r2SCAN predicts that Mn2LiNaF6 (Pc) has a density of 3.51 g/cm³ and a cohesive energy of 4.39 eV/atom.
r²SCAN+rVV10 predicts that Ir2La3C2I2 (Immm) has a density of 8.08 g/cm³, a cohesive energy of 6.07 eV/atom and a states at Fermi level of 0.35 per eV per atom.
r²SCAN+U predicts that Fe2Ba3O7 (Ccce) has a density of 6.23 g/cm³ and an energy above competing phases of 17 meV/atom.
In experiments on LaH3 (Fm-3m), the density is 5.26 g/cm³. r2SCAN predicts that LaH3 (Fm-3m) has a density of 5.42 g/cm³ and an energy above competing phases of 6 meV/atom.